Calculated properties

| Crystal | Symmetry | System | Method | Remark | Result |
|---|---|---|---|---|---|
| Pd6Ge2As | P-62m | - | r²SCAN | - | shear modulus of elasticity 38.7 GPa; Young's modulus (Y) 108 GPa; Poisson's ratio 0.39; ρ 10.4 g/cm3; hydrostatic bulk modulus 159 GPa; AU 2.6 |
| IrP2O5 | C2, No. 5 | - | r2SCAN+rVV10 | - | cell volume per atom 12 Å3/atom |
| sodium dipotassium citrate | P-1, No. 2 | (001) surface, outermost layer H, subsurface O, from the bulk band edges | r2SCAN+rVV10 | - | surface ionization potential (IP) 5.5 eV |
| Ca3BiO3Cl3 | Pnma | - | r²SCAN | - | F_vib(50 K) 43 meV per atom; F_vib(100 K) 39 meV per atom; F_vib(200 K) 23 meV per atom; F_vib(298 K) -3 meV per atom; F_vib(600 K) -124 meV per atom; F_vib(1000 K) -341 meV per atom |
| NaAcH2F6 | C2/c | - | r²SCAN | - | mean net atomic charge of Na from Bader analysis 0.92 e; mean net atomic charge of Ac from Bader analysis 2.51 e; mean net atomic charge of H from Bader analysis 0.74 e; mean net atomic charge of F from Bader analysis -0.82 e |
| Ba2Ge2Se5 | Pnma, No. 62 | - | r2SCAN+rVV10 | - | second-order elastic constant C11 57.0 GPa; second-order elastic constant C12 16.1 GPa; second-order elastic constant C13 15.7 GPa; second-order elastic constant C22 50.1 GPa; second-order elastic constant C23 26.2 GPa; second-order elastic constant C33 41.9 GPa |
| Hf3Co4Ge2Si2 | Immm, No. 71 | - | r²SCAN | metallic, and in good metals electrons carry most of the heat | ratio of bulk to shear moduli (K/G) 1.57; longitudinal acoustic velocity 5.65 km/s; shear wave velocity 3.32 km/s; Debye-averaged speed of sound 3.68 km/s; Debye temperature TD 453 K; theoretical minimum κL 1.2 W/(m·K) |
| Ga2BiAsO8 | Cmmm, No. 65 | - | BEEF-vdW | doubtful: differences from other cells or methods may come from unequal k-meshes, smearings or other settings | frequency of the lowest Γ-point optical mode (negative values denote imaginary frequencies) 98.53 cm⁻¹ |
| LiCu2TaS4 | P-42m, No. 111 | temperature: 300 | Boltzmann equation in the hybrid HSE06 | - | direction-averaged lattice thermal conductivity κ_lat at 300 K from the HSE06 phonon BTE 4.19 W/(m·K); smallest principal value of the lattice thermal conductivity tensor at 300 K (HSE06) 1.89 W/(m·K); lattice thermal conductivity anisotropy κ_max/κ_min at 300 K (HSE06) 2.8; mean phonon Γ/ω (HSE06, 300 K) 4.1 %; proportion of lattice thermal conductivity due to interband phonon tunnelling at 300 K (Boltzmann transport, HSE06) 2.79 % |
| AgCuIn2Te4 | I-4, No. 82 | valence-band holes | r2SCAN + SOC | The undoped crystal's own electrons and holes change the coefficient by 10 μV/K or more up to 10¹⁸ per cm³ at 600 K and up to 10¹⁹ at 900 K, and the second set's often at heavier doping and lower temperature too. Those values, of which some even have their sign reversed, hang on the gap, and on giving electrons and holes the same relaxation time. r2SCAN usually makes a gap too narrow. HSE06 gives these bands a gap of 0.75 eV | max. power factor/τ (Seebeck magnitude ≥ 100 μV/K, T = 600 K) 16 ×10¹⁰ W/(m K² s) |
| BaAgSe2 | P4/nmm, No. 129 | - | r2SCAN+rVV10 | - | N_4d(EF) of Ag in states/(eV·Ag atom) 0.001; N_5d(EF) of Ba in states/(eV·Ba atom) 0.039; N_4p(EF) of Se in states/(eV·Se atom) 0.21 |
| Ba3AlO4 | Pnma, No. 62 | at 300 K | r²SCAN | - | phononic part of the thermal conductivity 1.5 W/(m·K); lattice thermal conductivity κl in the absence of isotopic disorder 1.5 W/(m·K); lattice thermal conductivity κL for 100 nm grains 1.2 W/(m·K); thermal diffusivity of the lattice 0.87 mm²/s; isochoric volumetric heat capacity 1.76 MJ/(m³ K); Cv-weighted anharmonic phonon linewidth as % of frequency 4.0 |
| Sc7Au3N2 | Cmmm, No. 65 | - | r²SCAN | - | N_3d(EF) of Sc in states/(eV·Sc atom) 1.18; N_5d(EF) of Au in states/(eV·Au atom) 0.095; N_2p(EF) of N in states/(eV·N atom) 0.027 |
| TiNb2B2 | P4/mbm | - | r²SCAN | - | unscreened intraband plasma energy 4.45 eV; lowest unscreened intraband plasma energy over electric-field directions 4.30 eV; lowest volume plasmon energy Ep 22.20 eV; solar absorptance αs (opaque) 43 %; fraction of daylight transmitted by a 10-nm-thick film 20 %; width of the hyperbolic frequency range 0.00 eV |
| Hf4InSn | P4/mcc, No. 124 | Zr on the Hf site (Zr(Hf)), 1 in 16 | HISS | - | electronic density of states near the Fermi level (within about 0.4 eV) 0.470 states/eV per atom |
| CuNbF6 | R-3, No. 148 | - | r²SCAN | without LO-TO splitting | highest phonon wavenumber at q = 0 (without LO–TO splitting) 608 cm⁻¹ |
| YMoN3 | Ama2, No. 40 | -0.75% biaxial strain in the (010) plane | GLLB-SC | - | calculated electronic band gap 2.1 eV |
| Sr0.5Pb0.5ZrO3/Ca0.5Pb0.5Zr0.75Hf0.25O3 heterojunction, (001) orientation, at the in-plane lattice constant of Sr0.5Pb0.5ZrO3 | - | - | a dielectric-dependent hybrid + SOC | - | barrier height for holes going from Sr0.5Pb0.5ZrO3 to Ca0.5Pb0.5Zr0.75Hf0.25O3 -0.130 eV; calculated bandgap of Sr0.5Pb0.5ZrO3 4.310 eV; calculated bandgap of Ca0.5Pb0.5Zr0.75Hf0.25O3 4.440 eV |
| La4RhPd3 | Pmm2, No. 25 | - | r²SCAN | - | second-order elastic constant C44 31.9 GPa; second-order elastic constant C55 16.0 GPa; second-order elastic constant C66 22.0 GPa |
| MgAg5Sn | C2/c, No. 15 | - | r²SCAN | - | mean net atomic charge of Mg from Bader analysis 1.54 e; mean net atomic charge of Ag from Bader analysis -0.35 e; mean net atomic charge of Sn from Bader analysis 0.19 e |
| Sr3Ir4Al4 | I-43m | - | r²SCAN | - | real permittivity ε′ at 633 nm -4.3; imaginary part of the dielectric function at 633 nm 8.5 |
| HfZr3Co4 | Pmmm, No. 47 | - | r²SCAN | - | second-order elastic constant C44 75.5 GPa; second-order elastic constant C55 68.8 GPa; second-order elastic constant C66 69.2 GPa |
| Al4GeO8 | C2/m, No. 12 | Mg on the Al site (Mg(Al)), site 4i at 0.24 0 0.64, in the growth that favours it most | r2SCAN with HSE06 band edges | further charges may be stable | midgap formation energy 0.32 eV |
| Sr4Ru4O11 | P1, No. 1 | at 300 K | r²SCAN | - | phononic part of the thermal conductivity 1.7 W/(m·K); lattice thermal conductivity κl in the absence of isotopic disorder 1.7 W/(m·K); lattice thermal conductivity κL for 100 nm grains 1.6 W/(m·K); thermal diffusivity of the lattice 0.64 mm²/s; isochoric volumetric heat capacity 2.69 MJ/(m³ K); Cv-weighted anharmonic phonon linewidth as % of frequency 5.4 |